First-principles data

PBEsol predicts that InGa3PNSb2 [Pmm2] has a unit cell volume of 179.4 Å³ and a number of atoms in the cell of 8.

PET-OMat-S (machine-learned potential) predicts that AuCuSb2 [Amm2] has a unit cell volume of 190.6 Å³, a number of atoms in the cell of 8 and a volume per atom of 23.83 Å³.

revTPSS gives rock-salt YN [Fm-3m] a unit cell volume (Z = 4) of 117.3 Å³.

r²SCAN predicts that SrMg2AuGe [I4mm] has a unit cell volume of 233.2 Å³ and a number of atoms in the cell of 10.

r2SCAN+rVV10 gives Rb3Mg4Sb5O18 [P321] a unit cell volume (Z = 1) of 491.7 Å³.

PBEsol predicts that GaInO3 [R-3] has a unit cell volume (hexagonal axes, Z = 6) of 335.9 Å³ and a volume per atom of 11.20 Å³.

PBEsol gives NaAsSeTe [R3m] a unit cell volume (hexagonal axes) of 302.9 Å³ and a number of atoms in the cell of 12.

LAK gives V3CuN [Pm-3m] a unit cell volume of 60.35 Å³ and a number of formula units Z of 1.

r²SCAN predicts that MgTaNbO6 [P-42_1m] has a unit cell volume (18 atoms) of 205.2 Å³ and a volume per atom of 11.40 Å³.

r²SCAN predicts that ScCo2As2 [P4/nmm] has a unit cell volume of 146.0 Å³ and a number of formula units Z of 2.

WC predicts that AgAuSn2 [P4/mmm] has a unit cell volume of 85.30 Å³ and a number of formula units Z of 1.

r2SCAN+rVV10 predicts that K2HfReO6 [Fm-3m] has a unit cell volume (40 atoms) of 505.6 Å³ and a volume per atom of 12.64 Å³.